With r2SCAN, we obtain for CoYB$_{2}$ (Pnma) a net magnetization of 0.0 μB/atom.
Calculations on Al$_{20}$Cr$_{2}$Gd (Fd-3m) with r2SCAN yield a net magnetization of 0.4 μB/atom.
Calculations on Nb$_{2}$ZrO$_{6}$ (P2$_{1}$/c) with HSE06 yield a net magnetization of 0.0 μB/atom.
With r²SCAN+rVV10, we obtain for CrMgAs (P4/nmm) a net magnetization of 0.0 μB/atom.
Calculations on TaMnPd6 (P4/mmm) with r2SCAN yield a net magnetization of 0.6 μB/atom.
With PBEsol, we obtain for Fe$_{13}$Ge$_{2}$ (P-1) a net magnetization of 1.8 μB/atom.
With r²SCAN+U, we obtain for Nb$_{2}$PuBa$_{3}$O$_{9}$ (P-3m1) a net magnetization of 0.0 μB/atom.
With r²SCAN+U+rVV10, we obtain for Mn$_{2}$PbK$_{3}$Cl$_{9}$ (P-3m1) a net magnetization of 0.0 μB/atom.